Within r2SCAN+rVV10 and HSE06, AuTa$_{2}$F$_{12}$ (P$\bar{1}$) is found to have a static dielectric constant ε$_{0}$ of 5.6.

Experimentally, SrAu2Ge2 (ThCr2Si2 type, I4/mmm) has a density of 9.89 g/cm³ (X-ray density, X-ray diffraction). Within DFT-r2SCAN, SrAu$_{2}$Ge$_{2}$ (P4/nmm) is found to have a shear elastic modulus of 22.6 GPa, an E-modulus of 62.0 GPa, a Poisson's ratio ν of 0.37, a mass per unit volume of 9.68 g/cc, a bulk modulus of 79.9 GPa and a universal anisotropy factor A$_{U}$ of 0.23.

Nb$_{2}$V$_{3}$Fe (R$\bar{3}$m) was studied in DFT-r2SCAN, where its second-order elastic constant C$_{11}$ equals 299 GPa, its second-order elastic constant C$_{12}$ equals 137 GPa, its second-order elastic constant C$_{13}$ equals 146 GPa, its second-order elastic constant C$_{33}$ equals 274 GPa, its second-order elastic constant C$_{44}$ equals 81.0 GPa and its second-order elastic constant C$_{14}$ equals 6.8 GPa.

Within r2SCAN+rVV10, non-crystalline germanium-antimony-sulfur (31 at.% Ge, 11 at.% Sb and 58 at.% S) (remark: a learned potential made the glass; this method failed its lab check; its conductivities tend to be low) is found to have a k$_{AF}$ (T = 300 K) of 0.212 W m⁻¹ K⁻¹ and a heat diffusivity at 300 K of 0.147 mm²/s.

Ni$_{2}$PtSi (Fmmm) was studied in DFT-r2SCAN, where its ε$_{2}$ at 3 eV excluding the intraband (Drude) term equals 13 and its ε$_{2}$ at 5 eV excluding the intraband (Drude) term equals 7.4.

CaB$_{2}$C$_{6}$ (Fmm2) (600 K) was studied in DFT-r2SCAN, where its phonon thermal conductivity (κ$_{ph}$) equals 41 W m⁻¹ K⁻¹, its isotope-pure lattice thermal conductivity (LTC) equals 44 W m⁻¹ K⁻¹, its lattice thermal conductivity including grain-boundary scattering (100 nm grains) equals 35 W m⁻¹ K⁻¹, its lattice heat diffusivity equals 15 mm²/s, its volumetric heat capacity at constant volume equals 2.69 MJ/(m³ K) and its anharmonic linewidth/frequency (heat-capacity-weighted, %) equals 1.6.

Within mTASK, IrSnTe (P21/c) is found to have a hole conductivity effective mass (directional harmonic mean) of 0.247 m_0 and a median optical excitation energy of 3.407 eV.

Ti$_{2}$SnO$_{6}$ (P$\bar{3}$1m) was studied in Boltzmann equation in r2SCAN, where its r2SCAN BTE coherent share of κ$_{lat}$ at 300 K equals 7.66 %, its κ$_{ph}$ anisotropy ratio (max/min, 300 K, r2SCAN-BTE) equals 1.04, its minimum over directions of the lattice thermal conductivity κ$_{l}$ at 300 K from r2SCAN Boltzmann transport equals 7.93 W m⁻¹ K⁻¹, its average frequency-normalised phonon broadening at 300 K at the r2SCAN level equals 5.5 % and its isotropic average of the lattice thermal conductivity tensor at 300 K (Boltzmann transport, r2SCAN meta-GGA) equals 8.17 W m⁻¹ K⁻¹.

Within DFT-HSE06, the (010) surface of Ag5Cu (Amm2) (4.2 Å film) (remark: doubtful: it includes the strain energy of another functional's geometry) is found to have a surface energy σ of 0.93 J/m².

Within DFT (LDA), the (100) surface of NpRu2Si2 (I4/mmm) (6.2 Å film) is found to have a density of states N(E) averaged over approximately E$_{F}$ ± 0.2 eV of 2.349 states/eV per atom and a spin polarization near the Fermi level of 77.36 %.

Ca$_{2}$LaPt (Cmcm) was studied in DFT-r2SCAN, where its magnetic polarization J equals 0.047 T and its spin polarization at the Fermi level equals 15 %.

Within r2SCAN+rVV10, C$_{27}$H$_{26}$O$_{5}$S (P1) is found to have an n-type DOS effective mass of 3.5 m_0, an effective density of states in the conduction band at 300 K of 1.6e+20 per cm³, an energy of the next conduction band above the lowest one of 0.08 eV, a hole effective mass m$_{h}$* of 2.9 m_0, a hole DOS mass m$_{dh}$ of 5.1 m_0 and an effective density of states for holes at T = 300 K of 2.9e+20 per cm³.